Calculated properties

Within DFT-r2SCAN, orthorhombic AuTi$_{2}$Zn$_{6}$ [Cmmm] is found to have an energy above the convex hull of 95 meV/atom, a cohesive energy per atom of 2.57 eV per atom, a density of states at the Fermi energy of 0.47 per eV per atom, a bare Sommerfeld coefficient of 9.99 mJ/(mol K²), a theoretical density of 8.25 g/cm³ and an E$_{form}$ (SOC) of -0.177 eV per atom.
monoclinic Hf$_{3}$IrSi$_{3}$ [C2/m] was studied in DFT-r2SCAN, where its energy above the convex hull equals 44 meV/atom, its cohesive energy per atom equals 6.69 eV per atom, its density of states at the Fermi energy equals 0.42 per eV per atom, its bare Sommerfeld coefficient equals 6.93 mJ/(mol K²), its theoretical density equals 11.6 g/cm³ and its E$_{form}$ (SOC) equals -0.944 eV per atom.
CoPt2Zn [Pmmm] was studied in DFT-r2SCAN, where its energy above the convex hull equals 21 meV/atom, its cohesive energy per atom equals 4.75 eV per atom, its density of states at the Fermi energy equals 0.36 per eV per atom, its bare Sommerfeld coefficient equals 3.40 mJ/(mol K²), its theoretical density equals 15.4 g/cm³ and its E$_{form}$ (SOC) equals -0.340 eV per atom.
Within r2SCAN+rVV10, Rb2Hg2Bi [Immm] is found to have an energy above the convex hull of 3 meV/atom, a cohesive energy per atom of 1.51 eV per atom, a density of states at the Fermi energy of 0.30 per eV per atom, a bare Sommerfeld coefficient of 3.50 mJ/(mol K²), a theoretical density of 7.15 g/cm³ and an E$_{form}$ (SOC) of -0.383 eV per atom.
Within DFT-r2SCAN, tetragonal Ag$_{2}$Cu [I4/mmm] is found to have an energy above the convex hull of 40 meV/atom, a cohesive energy per atom of 3.17 eV per atom, a density of states at the Fermi energy of 0.27 per eV per atom, a bare Sommerfeld coefficient of 1.92 mJ/(mol K²) and a theoretical density of 10.07 g/cm³.
rhombohedral Au$_{6}$Pd [R$\bar{3}$m] was studied in DFT-r2SCAN, where its energy above the convex hull equals 25 meV/atom, its cohesive energy per atom equals 3.55 eV per atom, its density of states at the Fermi energy equals 0.28 per eV per atom, its bare Sommerfeld coefficient equals 4.69 mJ/(mol K²), its theoretical density equals 17.74 g/cm³ and its E$_{form}$ (SOC) equals -0.032 eV per atom.
orthorhombic AuSSc$_{2}$ [Cmcm] was studied in DFT-r2SCAN, where its energy above the convex hull equals 24 meV/atom, its cohesive energy per atom equals 5.08 eV per atom, its density of states at the Fermi energy equals 0.50 per eV per atom, its bare Sommerfeld coefficient equals 4.76 mJ/(mol K²), its theoretical density equals 6.90 g/cm³ and its E$_{form}$ (SOC) equals -1.492 eV per atom.
tetragonal HfNb$_{2}$ [I4/mmm] was studied in DFT-r2SCAN, where its energy above the convex hull equals 42 meV/atom, its cohesive energy per atom equals 6.37 eV per atom, its density of states at the Fermi energy equals 1.33 per eV per atom, its bare Sommerfeld coefficient equals 9.42 mJ/(mol K²), its theoretical density equals 10.38 g/cm³ and its E$_{form}$ (SOC) equals 0.038 eV per atom.